r2SCAN run on Pd₁₂Te (P1̄, No. 2) finished: magnetic moment = 0.2 μB per atom